DFT results

crystal & symmetry & system & theory & remark & result \\
\hline
monoclinic SrFe$_{2}$O$_{4}$·H$_{2}$O & Cm, no. 8 & - & r2SCAN+rVV10 & - & volume per atom 11 Å3/atom \\
La2Lu3Pd2Ag2 & I4mm & - & r2SCAN & the magnetic order is undecided & net spin moment 0.0 Bohr magnetons per atom \\
monoclinic K$_{2}$AgFeI$_{6}$ & P2$_{1}$/c, no. 14 & transition: Néel & r2SCAN+rVV10 fit to orders, Monte Carlo & - & antiferromagnetic ordering temperature T_N by total-energy mapping 93 K \\
Zr2Be3Si & P63/mmc & - & PBE & - & density 4.82 g cm⁻³; E$_{compound}$ − E$_{competing}$ phases 180 meV/atom; crystal binding energy relative to isolated atoms 5.02 eV per atom; DOS at E$_{F}$ 0.60 per eV per atom \\